Simulation summary

With DFT (r2SCAN), we obtain for AlGa2Sc5 (space group I4/mcm, #140) a magnetization of 0.057 T and a spin polarisation at the Fermi level of 8 %.
With r²SCAN+rVV10, we obtain for Ga2Te3 (space group Cc, #9) a Ga phonon band center of 160 cm⁻¹ and a Te phonon band center of 104 cm⁻¹.
With MACE-MPA-0 (machine-learned potential), we obtain for a neutral oxygen-site vacancy (V_O) (next to 6 Sc) in ZrSc3O (space group Cm, #8) (30-atom cell, chemical potentials of the pure elements) a defect formation energy of 6.01 eV.
With DFT (r2SCAN), we obtain for SnCu3 (space group Pm-3m, #221) (remark: metallic, and in good metals electrons carry most of the heat) a carrier thermal conductivity at 300 K according to the Wiedemann–Franz law of 130 W m-1 K-1, a ratio of bulk to shear moduli (K/G) of 2.70, a longitudinal sound velocity of 4.53 km s⁻¹, a shear wave velocity of 2.26 km s⁻¹, a vm of 2.53 km s⁻¹, a Debye temperature θD of 313 K and a minimal lattice thermal conductivity (k_min) of 0.87 W m-1 K-1.